First-principles data

Mn2Fe in C2/c, no. 15 by DFT (r2SCAN) -> states at the Fermi level 0.61 per eV per atom